Calculated properties

CaMg3Te4 in I-42m, tetragonal by HSEsol → magnetic moment per formula unit 0.00 μB
Cr5B3 in I4/mcm, tetragonal by LAK (remark: in its own antiferromagnetic order) → total spin moment per formula unit 0.00 μB
Tc2Be in I4/mcm, tetragonal by r2SCAN → M_tot per f.u. 0.00 μB
MoBr4 in C2/m, monoclinic by MS2 (remark: another spin order may be lower) → net moment per formula unit 1.00 μB
Mn3Sn2 in Pnma, orthorhombic by r2SCAN → magnetic moment 10.61 μB per formula unit
YMn2NbO6 in R3, rhombohedral by r2SCAN → total magnetic moment per formula unit 0.00 μB
Ge(CH5PO3N2)3(HPO3)(NH2)2 in P1 by HSE06+D3 → M_tot per f.u. 0.00 μB
BaCuSi2O6 in P2/m, monoclinic by r2SCAN → total spin moment 0.00 μB per formula unit